1. Hf$_2$TaSi$_2$ (P4/mbm): r2SCAN density 11.54 g/cm³, energy above competing phases -27 meV/atom, cohesive energy 6.84 eV/atom, states at Fermi level 0.31 per eV per atom